DFT results

Compound; Symmetry; Method; Remark; Result
BeZnTe2; R3m; TM; -; unit-cell volume (hexagonal axes, 12 atoms) 298.4 Å³
Na4Tl4As3P; P1, #1; PET-OMAD-S (machine-learned potential); -; "unit-cell volume 330.8 Å³; number of formula units Z 1"
Fr2KYCl6; Fm-3m, #225; r²SCAN+SOC; -; unit-cell volume (40 atoms) 1415 Å³
HfZrC; Pmn21, #31; PET-OMat-S (machine-learned potential); -; "unit-cell volume 100.8 Å³; number of atoms in the cell 6"
In2PAs; R3m, #160; DFT (PBE); -; "unit-cell volume (hexagonal axes) 336.1 Å³; number of formula units Z 3; volume per atom 28.01 Å³"
Nb4CoPt3Si4; Pm, #6; DFT (PBEsol); -; unit-cell volume (Z = 1) 173.7 Å³
LaY5N6; C2/m, #12; DFT (PBEsol); -; unit-cell volume (24 atoms) 358.9 Å³
Fe9PtPd2; P-3m1; DFT (PBEsol); -; "unit-cell volume 148.1 Å³; number of formula units Z 1; volume per atom 12.34 Å³"
manganese nickel nitride; Pm-3m, #221; rSCAN; -; "unit-cell volume 49.40 Å³; number of atoms in the cell 5"
Fe4Au; I4/m, #87; r2SCAN meta-GGA; -; "unit-cell volume (Z = 2) 131.0 Å³; volume per atom 13.10 Å³"
boron monosulfide; R3m, #160; rev-vdW-DF2; -; "unit-cell volume (hexagonal axes) 164.2 Å³; number of formula units Z 6"
Ti3TaC2As2; P3m1, #156; r2SCAN meta-GGA; -; unit-cell volume (Z = 1) 107.9 Å³
Ti3W4C7; R-3m, #166; r2SCAN meta-GGA; -; unit-cell volume (hexagonal axes, 42 atoms) 427.6 Å³
Mg6AgGa; Fmmm; PET-OMat-S (machine-learned potential); -; unit-cell volume (32 atoms) 670.8 Å³
B2 AlCo; -; HSE06 hybrid DFT; doubtful; unit-cell volume (2 atoms) 22.18 Å³
Sc4AsTe3; P-3m1, #164; r²SCAN+rVV10; -; "unit-cell volume 190.9 Å³; number of formula units Z 1"